Simulation summary

Formula & Space group & Theory & Result \\
\hline
SnGe$_{2}$Sb$_{2}$S$_{6}$ & R3m & optB88-vdW & unit cell volume (hexagonal axes) 808.7 Å³; number of formula units Z 3; volume per atom 24.51 Å³ \\
SrCaH$_{2}$F$_{2}$ & P2$_{1}$/m & optB86b-vdW & unit cell volume 166.8 Å³; number of formula units Z 2 \\
intermetallic RhAg$_{2}$Cu$_{2}$Al$_{5}$ & Cm & r2SCAN & unit cell volume (20 atoms) 307.4 Å³; volume per atom 15.37 Å³ \\
gallium antimonide GaSb & P4/nmm & LDA & unit cell volume 96.61 Å³; number of atoms in the cell 4 \\
W3MoSi8 & P2/m & PET-OMAD-S (machine-learned potential) & unit cell volume 160.2 Å³; number of formula units Z 1; volume per atom 13.35 Å³ \\
SrYAuSTe$_{2}$ & Cmcm & PBEsol & unit cell volume (Z = 4) 632.5 Å³ \\
intermetallic CoAl & P2$_{1}$3 & PBEsol & unit cell volume 93.86 Å³; number of atoms in the cell 8 \\
Cu3Au-type CrPt$_{3}$ & - & HSEsol & unit cell volume (Z = 1) 58.04 Å³ \\
intermetallic Sr$_{3}$Ag$_{2}$Zn & P2/m & r2SCAN & unit cell volume 177.0 Å³; number of atoms in the cell 6 \\
strontium scandium tantalum oxide Sr$_{2}$ScTaO$_{6}$ & P4/mmm & PBEsol & unit cell volume (Z = 1) 132.0 Å³; volume per atom 13.20 Å³ \\
cubic NaMn$_{7}$O$_{12}$ & - & r2SCAN+U & unit cell volume (40 atoms) 392.8 Å³ \\
TiNi$_{3}$GeSi$_{3}$ & Pm & PBEsol & unit cell volume (8 atoms) 103.8 Å³ \\
lithium tantalum selenide Li$_{5}$Ta$_{24}$Se$_{49}$ & Cm & r2SCAN+rVV10 & unit cell volume (Z = 2) 3423 Å³ \\
SnWO5 & I4mm & CHGNet 0.3.0 (machine-learned potential) & unit cell volume 266.8 Å³; number of formula units Z 2 \\
ScNiCuAl & F-43m & SCAN & unit cell volume 222.6 Å³; number of formula units Z 4 \\
MgAl10GeN12 & P-42m & HSE06 & unit cell volume (Z = 1) 254.2 Å³ \\